Computed values

Cs4U(SCN)8 (space group P4/n) | r2SCAN+rVV10 | bulk modulus 10 GPa
Yb2O2(CN2) (space group P-3m1), 600 K | r2SCAN | lattice thermal conductivity within one 100 nm grain (a) 3.6 W/(m K) | lattice thermal conductivity within one 100 nm grain (b) 3.6 W/(m K) | lattice thermal conductivity within one 100 nm grain (c) 2.2 W/(m K)